First-principles data

1. C14H9ClN2O2 (P21): r²SCAN+rVV10 ΔE(VB1–VB2) 0.00 eV